First-principles data

Crystal; Symmetry; System; Functional; Result
CdZn₃S₃Se; Pmm2, orthorhombic; -; HLE17; calculated band gap 2.51 eV
Ca2Ir4Ge3Si; P-4m2; -; DFT (r2SCAN); formation energy -0.75 eV/atom
Ba₂UAg₂S₅; C2/m, monoclinic; -; DFT (r2SCAN); largest spin moment on one atom 1.940 μB
FrHPO₃F; P1̄, triclinic; -; DFT (r2SCAN); distance to the next valence band 0.28 eV
Ta₂N; P3̄1m, trigonal; B_N defect (site 2 of 2), 1 in every 9 substituted; DFT-PBEsol; substitution energy 1.54 eV
Cu₃SiO₃; P1, triclinic; -; DFT (r2SCAN); "largest atomic moment 0.60 μB; magnetisation 0.00 T; size of the spin polarisation at Fermi level 1 %"
Sc3Mg2; P4/mmm; -; DFT (r2SCAN); largest spin moment within a sphere 0.43 μB
Au₄InGeSb₂; Fmmm, orthorhombic; -; DFT (r2SCAN); "colour CIELAB (L*) 92; colour CIELAB (a*) -2; colour CIELAB (b*) -1; colour CIELAB (C*) 2"